Calculated properties

Formula, Symmetry, Functional, Result
HfNb2Al, P4/mmm, PET-OMAD-S (machine-learned potential), cell volume V (Z = 1) 72.40 Å³
SrPt2B2C, I4/mmm, r²SCAN+rVV10, cell volume (Z = 2) 160.0 Å³
SrCaCu2O4, Amm2, vdW-DF-cx, volume of the unit cell 212.3 Å³; number of formula units Z 2; volume per atom 13.27 Å³
La2ZnAs4, P-4m2, r2SCAN, cell volume (Z = 1) 167.8 Å³
TaFeAl, Imma, r2SCAN, conventional cell volume 171.5 Å³; number of formula units Z 4; volume per atom 14.29 Å³
Li2ZnSc2Se4S, Cm, PBEsol, cell volume (20 atoms) 485.4 Å³
SrSn2O5, P212121, r2SCAN, cell volume 448.0 Å³; number of atoms in the cell 32
columbite-type magnesium niobate, -, r2SCAN, cell volume V 408.7 Å³; number of atoms in the cell 36